## WPt (P4/mmm, tetragonal)
LDA results
conventional cell volume: 29.62 Å³
number of formula units Z: 1
volume per atom: 14.81 Å³